Calculated properties

Crystal, Symmetry, Case, observed, Theory, Result
Y4LaAs5, #12, -, -, r2SCAN+rVV10, energy above hull 14 meV/atom; cohesive energy 5.51 eV/atom; states at Fermi level 0.07 per eV per atom; unenhanced Sommerfeld coefficient 1.7 mJ/(mol K²); density 5.67 g/cm³
Sn2Pd2Sc, #59, -, -, r2SCAN, energy above hull 12 meV/atom; cohesive energy 4.47 eV/atom; states at Fermi level 0.33 per eV per atom; unenhanced Sommerfeld coefficient 3.85 mJ/(mol K²); density 8.11 g/cm³; formation energy with spin-orbit coupling -0.712 eV/atom
hcp cobalt (Co), #194, -, Sommerfeld coefficient 4.73 mJ/(mol K²) (low-temperature specific heat), PBEsol+DMFT, electronic heat capacity coefficient γ 12.84 mJ/(mol K²)
Ga4Au4Ba3, #71, -, -, r2SCAN, energy above hull 39 meV/atom; cohesive energy 3.49 eV/atom; states at Fermi level 0.62 per eV per atom; unenhanced Sommerfeld coefficient 16.2 mJ/(mol K²); density 8.64 g/cm³; formation energy with spin-orbit coupling -0.669 eV/atom
Mg2CdO3, P-3m1, -, -, PET-OMAD-S (machine-learned potential), lowest optical phonon at the zone centre (negative if imaginary) 125.7 cm⁻¹; mean linear thermal expansion coefficient at 300 K 11.01 10⁻⁶/K; thermal expansion coefficient across the c axis at 300 K 7.311 10⁻⁶/K; thermal expansion coefficient along the c axis at 300 K 18.40 10⁻⁶/K; mean Grüneisen parameter at 300 K 1.554; heat capacity at constant pressure at 300 K 122.94 J/(mol K)
FeCrP2, #31, -, -, r2SCAN, energy above hull 55 meV/atom; cohesive energy 4.19 eV/atom; states at Fermi level 0.33 per eV per atom; unenhanced Sommerfeld coefficient 3.12 mJ/(mol K²); density 5.71 g/cm³
HfTe, P-6m2, -, -, PET-OMAD-S (machine-learned potential), lowest optical phonon at the zone centre (negative if imaginary) 188.7 cm⁻¹; mean linear thermal expansion coefficient at 300 K 8.479 10⁻⁶/K; mean Grüneisen parameter at 300 K 1.605; heat capacity at constant pressure at 300 K 48.58 J/(mol K); entropy at 298.15 K 75.40 J/(mol K)
Al3Co3MoW, #25, -, -, PBEsol+DMFT, electronic heat capacity coefficient γ 43.600 mJ/(mol K²)
Fe4Ni3, I4/mmm, -3.6% uniaxial strain along [001], -, PBEsol+DMFT, electronic heat capacity coefficient γ 132.65 mJ/(mol K²)
Al8V, #139, -, -, PBEsol+DMFT, electronic heat capacity coefficient γ 24.849 mJ/(mol K²)
Rh2ThSi2, #139, -, -, r2SCAN, energy above hull 0.0 meV/atom; cohesive energy 6.37 eV/atom; states at Fermi level 0.54 per eV per atom; unenhanced Sommerfeld coefficient 6.40 mJ/(mol K²); density 9.62 g/cm³; formation energy with spin-orbit coupling -1.147 eV/atom
Ga9CoCe2Ge2, #129, -, -, r2SCAN, cohesive energy 3.67 eV/atom; states at Fermi level 0.53 per eV per atom; unenhanced Sommerfeld coefficient 17.4 mJ/(mol K²); density 7.03 g/cm³